Simulation summary

Q: What does r²SCAN+rVV10 give for copper gold tantalum telluride (CuAu2TaTe4) (space group #28)?
A: The volume of the unit cell is 453.9 Å³ and the number of atoms in the cell is 16.

Task: estimate the B3LYP result for Pb7ZnZr8O24 (space group P1).
Answer: volume of the unit cell (40 atoms) 594.4 Å³ and volume per atom 14.86 Å³

Q: What does r²SCANh give for layered hexagonal MgMoN2?
A: The volume of the unit cell is 76.52 Å³, the number of formula units Z is 2 and the volume per atom is 9.564 Å³.

Task: estimate the WC result for In4PN3 (space group P-43m).
Answer: volume of the unit cell 141.0 Å³, number of formula units Z 1 and volume per atom 17.62 Å³

Task: estimate the DFT (r2SCAN) result for Ni3FeS4 (space group P-43m).
Answer: volume of the unit cell (8 atoms) 136.4 Å³ and volume per atom 17.05 Å³

Q: What does hybrid DFT (HSE06) give for MgAl2GeO6 (space group #146)?
A: The volume of the unit cell (hexagonal axes) is 270.0 Å³ and the number of atoms in the cell is 30.

Q: What does PET-OMAD-S (machine-learned potential) give for HfIrCuAl (space group F-43m)?
A: The volume of the unit cell is 241.8 Å³ and the number of atoms in the cell is 16.

Task: estimate the DFT (r2SCAN) result for niobium molybdenum nitride (Nb3MoN4) (space group #25).
Answer: volume of the unit cell 85.28 Å³ and number of formula units Z 1

Task: estimate the r²SCAN+D3(BJ)-ATM result for copper aluminum gallium oxide (Cu2AlGaO4) (space group #187).
Answer: volume of the unit cell (16 atoms) 165.1 Å³

Q: What does hybrid DFT (HSE06) give for ZrGe2O6 (space group P-31m)?
A: The volume of the unit cell (Z = 1) is 93.51 Å³.

Task: estimate the r²SCAN-L result for scandium disilicide (ScSi2) (space group #225).
Answer: volume of the unit cell 240.5 Å³ and number of formula units Z 4

Q: What does DFT-LDA give for Sn3S2Se (space group #164)?
A: The volume of the unit cell is 146.9 Å³, the number of atoms in the cell is 6 and the volume per atom is 24.48 Å³.

Q: What does SevenNet-0 (machine-learned potential) give for silicon(IV) oxide (SiO2) (space group #4)?
A: The volume of the unit cell (Z = 4) is 189.5 Å³.

Q: What does DFT (r2SCAN) give for In3WO6 (space group Ia-3d)?
A: The volume of the unit cell is 2365 Å³, the number of formula units Z is 16 and the volume per atom is 14.78 Å³.

Task: estimate the DFT (r2SCAN) result for barium calcium silver silicide (BaCaAg4Si4) (space group #65).
Answer: volume of the unit cell 409.4 Å³, number of atoms in the cell 20 and volume per atom 20.47 Å³

Q: What does r²SCAN+rVV10 give for zirconium aluminum carbide (ZrAl3C3) (space group #194)?
A: The volume of the unit cell (Z = 2) is 162.8 Å³ and the volume per atom is 11.63 Å³.

Q: What does PET-OMat-S (machine-learned potential) give for CaCl2-type SnO2 (space group Pnnm)?
A: The volume of the unit cell is 75.77 Å³ and the number of formula units Z is 2.

Task: estimate the rVV10 result for iron monosilicide (FeSi) (space group #221).
Answer: volume of the unit cell (Z = 1) 21.27 Å³

Q: What does r²SCAN+rVV10 give for Ga2TeSe2 (space group #109)?
A: The volume of the unit cell is 566.6 Å³, the number of formula units Z is 4 and the volume per atom is 28.33 Å³.

Task: estimate the DFT (PBE) result for IrB (space group P63/mmc).
Answer: volume of the unit cell 42.24 Å³, number of formula units Z 2 and volume per atom 10.56 Å³

Q: What does r²SCAN+rVV10 give for C4H6FKN2O6S (space group #2)?
A: The volume of the unit cell (Z = 2) is 422.5 Å³.

Task: estimate the DFT-LDA result for HfPbGeSiO8 (space group #2).
Answer: volume of the unit cell (12 atoms) 127.4 Å³

Task: estimate the DFT (r2SCAN) result for Ni3Fe2Te2O12 (space group #146).
Answer: volume of the unit cell (hexagonal axes) 589.4 Å³ and number of atoms in the cell 57

Task: estimate the WC result for In2Al4Sb3As3 (space group #8).
Answer: volume of the unit cell (24 atoms) 671.7 Å³ and volume per atom 27.99 Å³

Task: estimate the hybrid DFT (HSE06) result for scandium aluminum oxide (Sc3AlO6) (space group #146).
Answer: volume of the unit cell (hexagonal axes) 322.8 Å³ and number of formula units Z 3

Task: estimate the PET-OMat-S (machine-learned potential) result for ditantalum boride (Ta2B) (space group #140).
Answer: volume of the unit cell (12 atoms) 165.4 Å³ and volume per atom 13.79 Å³

Task: estimate the DFT (r2SCAN) result for Ba2Ga7Sn intermetallic (space group #115).
Answer: volume of the unit cell 235.6 Å³ and number of formula units Z 1

Task: estimate the MS1 result for Zn2SSe (space group #5).
Answer: volume of the unit cell (8 atoms) 170.6 Å³

Task: estimate the DFT (r2SCAN) result for lithium copper germanide (LiCuGe) (space group #115).
Answer: volume of the unit cell (21 atoms) 294.4 Å³

Q: What does DFT (r2SCAN) give for barium lanthanum antimonide (BaLa2Sb4) (space group #166)?
A: The volume of the unit cell (hexagonal axes, 21 atoms) is 768.8 Å³.

Task: estimate the DFT (r2SCAN) result for actinium hafnium oxide (Ac2HfO5) (space group #62).
Answer: volume of the unit cell (32 atoms) 537.0 Å³ and volume per atom 16.78 Å³

Task: estimate the DFT (r2SCAN) result for titanium niobium boride (TiNb2B4) (space group #71).
Answer: volume of the unit cell (Z = 2) 142.7 Å³